First-principles data

Formula, Space group, Theory, Remark, Result
Rb3Yb2H7, I4/mmm, GGA-PBE, -, cell volume V (Z = 2) 484.8 Å³
NbNi, "P4/mmm, #123", SevenNet-l3i5 (machine-learned potential), doubtful: it relaxed to a cell whose proportions differ from the given one's by over 8%, cell volume V 29.06 Å³; number of atoms in the cell 2
ZrSnPtS6, "Cm, #8", r2SCAN+rVV10, -, cell volume V (18 atoms) 386.7 Å³
Fe4PtNi2, "R-3m, #166", PET-OMat-S (machine-learned potential), -, cell volume V (hexagonal axes) 258.9 Å³; number of atoms in the cell 21
WC-type MoN, P-6m2, rSCAN, -, cell volume V 20.14 Å³; number of atoms in the cell 2
Ba2Mn2FeCoP4, "C222, #21", r2SCAN+SOC, -, cell volume V (Z = 2) 359.6 Å³
Sb2AsTe, "C2/m, #12", r²SCAN, -, cell volume V 892.0 Å³; number of formula units Z 8; volume per atom 27.88 Å³
SrHfP2O8, P-3m1, HSE, -, cell volume V (12 atoms) 168.0 Å³
CsKAl2Te4, "C2, #5", HSE, -, cell volume V 650.5 Å³; number of formula units Z 2
W2CrO9, "Cmmm, #65", PET-OMat-S (machine-learned potential), -, cell volume V (Z = 2) 362.3 Å³
ordered BaY2Se1.5S1.5, "C2/m, #12", GGA-PBEsol, -, cell volume V 591.9 Å³; number of atoms in the cell 24
Cu4TiTe4, "P-43m, #215", r²SCAN, -, cell volume V 214.2 Å³; number of atoms in the cell 9; volume per atom 23.80 Å³
Cs4BiSb3N4, "Cm, #8", GGA-PBEsol, -, cell volume V 857.9 Å³; number of formula units Z 2
Ba2BiGaO6, "Fm-3m, #225", r2SCAN+rVV10, -, cell volume V 550.4 Å³; number of formula units Z 4
CaPdCu, "Imma, #74", PET-OMat-S (machine-learned potential), -, cell volume V (12 atoms) 218.4 Å³
V4CrMo5, "Amm2, #38", r²SCAN, -, cell volume V 283.3 Å³; number of atoms in the cell 20
RhNi4, "I4/m, #87", GGA-PBEsol, -, cell volume V 111.3 Å³; number of atoms in the cell 10
NdCrCo3C, P6/mmm, GGA-PBE, -, cell volume V 154.0 Å³; number of atoms in the cell 12
NbFeAs, "F-43m, #216", revTPSS, -, cell volume V (12 atoms) 179.4 Å³
LaNiRuSn2, "P4/nmm, #129", r²SCAN, -, cell volume V (Z = 2) 210.4 Å³
GaAlNAs, "P3m1, #156", GGA-PBEsol, -, cell volume V (4 atoms) 65.94 Å³; volume per atom 16.49 Å³
Ga2BP3, P3m1, r²SCAN, -, cell volume V (6 atoms) 104.0 Å³
YCoFeGe2, "I-4m2, #119", AM05, -, cell volume V (Z = 2) 153.8 Å³; volume per atom 15.38 Å³
CsPaF6, "P-31c, #163", r2SCAN+rVV10, -, cell volume V (16 atoms) 345.1 Å³